| Compound | Symmetry | Case | Theory | Result |
|---|---|---|---|---|
| YScSb | P4/nmm | (100) surface, ending in half a plane of YScSb over YScSb | DFT-r2SCAN | γ_surf 1.29 J/m² |
| SeTe5Zn6 | P3m1 | - | DFT-r2SCAN | minimum optical phonon frequency ω_min at the Γ point (imaginary modes negative) 27.25 1/cm; average κL at 300 K 9.223 W/m·K; κ_lat ⊥ c at 300 K 10.00 W/m·K; orientation-averaged phonon thermal conductivity at 300 K for isotopically pure material 9.532 W/m·K |